Computed values

Compound & Symmetry & Functional & Result \\
\hline
La-Zr-Co compound LaZrCo$_{2}$ & P4/mmm & DFT (r2SCAN) & volume of the conventional unit cell (4 atoms) 72.71 Å³ \\
SnFBr & P2$_{1}$/m & r²SCAN+rVV10 & conventional cell volume 151.6 Å³; number of formula units Z 2 \\
zirconium iron silicide Zr$_{3}$Fe$_{8}$Si & R3m & DFT (r2SCAN) & conventional cell volume (hexagonal axes, 36 atoms) 511.6 Å³; volume per atom 14.21 Å³ \\
Al$_{2}$Na$_{2}$S$_{3}$Te & C2 & SevenNet-0+D3(BJ) (machine-learned potential) & cell volume 374.7 Å³; number of formula units Z 2 \\
tantalum nickel carbide Ta$_{4}$NiC$_{4}$ & I4/m & DFT (PBEsol) & cell volume V 211.3 Å³; number of formula units Z 2; volume per atom 11.74 Å³ \\
RbCsBr$_{2}$F$_{4}$ & R$\bar{3}$m & PET-MAD-S 1.6 (machine-learned potential) & unit cell volume (hexagonal axes, 24 atoms) 535.5 Å³ \\
tantalum titanium vanadium silicide TaTiVSi$_{6}$ & Fmm2 & DFT (r2SCAN) & unit cell volume (36 atoms) 495.7 Å³; volume per atom 13.77 Å³ \\
Pd-Au-In compound Pd$_{2}$Au$_{5}$In$_{4}$ & P2/m & DFT (r2SCAN) & cell volume V (Z = 1) 206.1 Å³ \\
vanadium tungsten oxide VWO$_{5}$ & Pm & DFT (PBEsol) & volume of the conventional unit cell (Z = 1) 86.97 Å³; volume per atom 12.42 Å³ \\
arsenic(III) selenide (As$_{2}$Se$_{3}$) & P$\bar{3}$m1 & r²SCAN+D3(BJ) & conventional cell volume (5 atoms) 116.3 Å³ \\
Nb$_{2}$Si$_{3}$C$_{3}$Sn$_{2}$ & P3m1 & rev-vdW-DF2 & cell volume V 154.8 Å³; number of formula units Z 1 \\
cesium gold iodide Cs$_{5}$Au$_{4}$I & P4/mmm & DFT (r2SCAN) & unit-cell volume (10 atoms) 411.3 Å³ \\